DFT results

Au4Sn3Sb (Pmm2) | r2SCAN | unit-cell volume 178.2 Å³ | number of atoms in the cell 8
sodium lanthanum bismuth telluride (Na$_{2}$LaBiTe$_{4}$) (P2/m) | r2SCAN | unit cell volume (8 atoms) 272.1 Å³ | volume per atom 34.02 Å³
ordered In$_{0.25}$Ga$_{0.25}$Al$_{0.5}$N (Cm) | PBEsol | unit cell volume (16 atoms) 190.1 Å³
RbTl$_{4}$AgO$_{2}$S (P4/mmm) | MACE-MPA-0 (machine-learned potential) | volume of the conventional unit cell 270.7 Å³ | number of formula units Z 1